Calculated properties

AgNi2GaF8 (space group Cmmm, no. 65) | WC | net magnetization: 0.33 μ_B/atom